{"formula": "Ag2TeO3", "sg": "P2_1/c", "xc": "HSEsol", "total spin moment [μB/formula unit]": 0.00}
{"formula": "lithium manganese arsenide (LiMnAs)", "sg": "P4/nmm", "xc": "r2SCAN", "total spin moment [μB/formula unit]": 0.00}
{"formula": "BaCoGe", "sg": "P213", "xc": "PBE", "total spin moment [μB/formula unit]": 0.02}
{"formula": "MnMg3Se2Te2", "sg": "R3m", "xc": "r2SCAN", "remark": "not the ground state", "total spin moment [μB/formula unit]": 5.00}
{"formula": "double perovskite WMnBa2O6", "xc": "vdW-DF-cx", "remark": "not the ground state", "total spin moment [μB/formula unit]": 5.0}
{"formula": "actinium nickel arsenide (AcNi2As2)", "sg": "I4/mmm", "xc": "r2SCAN", "total spin moment [μB/formula unit]": 0.00}
{"formula": "zirconium silicide (Zr6Si)", "sg": "Cmme", "xc": "r2SCAN", "total spin moment [μB/formula unit]": 0.00}
{"formula": "AuScO2", "sg": "P63/mmc", "xc": "r2SCAN+rVV10", "total spin moment [μB/formula unit]": 0.00}
{"formula": "AgCa2TeO6", "sg": "P1", "xc": "r2SCAN", "total spin moment [μB/formula unit]": 0.00}
{"formula": "MgTiGe3O9", "sg": "P-1", "xc": "r2SCAN", "total spin moment [μB/formula unit]": 0.00}
{"formula": "intermetallic Mn3Ga", "sg": "P6_3/mmc", "xc": "PBEsol", "remark": "not the ground state; doubtful: the cells may be in different spin or electronic states, so their differences needn't come from the stated change", "total spin moment [μB/formula unit]": 3.04}
{"formula": "strontium vanadium tin oxide (Sr3VSn2O9)", "sg": "C2/c", "xc": "r2SCAN", "remark": "another spin order may be lower", "total spin moment [μB/formula unit]": 1.01}